First-principles data

## RhNiCu2 (C2/m)
PBEsol results
unit cell volume (8 atoms): 93.75 Å³

## Al3BAs2P2 (Fmm2)
HISS results
unit cell volume (32 atoms): 604.6 Å³

## CoBa₂N (I4/mcm)
r2SCAN results
volume of the conventional unit cell: 455.0 Å³
number of atoms in the cell: 16

## AuK₃Ge₄ (Pmmn)
r2SCAN results
unit cell volume: 484.8 Å³
number of formula units Z: 2

## ZrHf₃S₈ (P-3m1)
rVV10 results
unit cell volume (12 atoms): 273.6 Å³

## Zr₂Pt₂GeSn (R3m)
r2SCAN results
cell volume (hexagonal axes, 18 atoms): 371.2 Å³

## ZnCNi3 (Pm-3m)
AM05 results
unit-cell volume: 51.38 Å³
number of atoms in the cell: 5

## PdGe (P2₁3)
SevenNet-0 (machine-learned potential) results
volume of the conventional unit cell: 130.3 Å³
number of formula units Z: 4
volume per atom: 16.29 Å³

## Na3Si17 (Fd-3m)
optB88-vdW results
volume of the conventional unit cell (Z = 8): 3243 Å³

## Rb2Ba2Te3 (I213)
r2SCAN results
cell volume V: 1185 Å³
number of formula units Z: 4

## CoCs₄O₂I₂ (Immm)
r2SCAN+rVV10 results
unit cell volume: 1428 Å³
number of formula units Z: 4
volume per atom: 39.68 Å³

## BiGa₄As₂Sb (Pmm2)
PBEsol results
volume of the conventional unit cell (Z = 1): 209.8 Å³

## Al₃NiHf₂ (R-3m)
rMS-RPBEl results
volume of the conventional unit cell (hexagonal axes): 292.2 Å³
number of atoms in the cell: 18

## VTaN (P3m1)
PET-OMAD-S (machine-learned potential) results
cell volume V: 35.22 Å³
number of atoms in the cell: 3
volume per atom: 11.74 Å³

## CuRh₇Mn₈ (Pm-3m)
r2SCAN+rVV10 results
volume of the conventional unit cell (Z = 1): 219.0 Å³

## Sc4AgIn2Ga (R-3m)
r2SCAN results
unit cell volume (hexagonal axes): 502.6 Å³
number of formula units Z: 3

## Ca3As2O8 (R-3m)
PBEsol results
cell volume (hexagonal axes): 491.9 Å³
number of atoms in the cell: 39
volume per atom: 12.61 Å³

## Sn₂Ru₁₀Ti₅Si₃ (C2/m)
r2SCAN+rVV10 results
unit-cell volume: 558.4 Å³
number of atoms in the cell: 40

## CdFe₃Ba₂As₄ (P4/nmm)
PBEsol results
volume of the conventional unit cell (20 atoms): 402.8 Å³

## NbTaC₂ (P-6m2)
MACE-MPA-0 (machine-learned potential) results
unit cell volume: 52.24 Å³
number of atoms in the cell: 4

## AlB2-type TbB₂
PBEsol results
unit cell volume: 35.91 Å³
number of formula units Z: 1

## Na₈N₆O₂₀ (R-3)
r2SCAN+rVV10 results
volume of the conventional unit cell (hexagonal axes): 1374 Å³
number of formula units Z: 3

## WMgSi₂ (P4/mmm)
r2SCAN results
cell volume V (4 atoms): 61.84 Å³
volume per atom: 15.46 Å³

## Cd3SbI3 (Pm)
r2SCAN+rVV10 results
volume of the unit cell (Z = 1): 278.5 Å³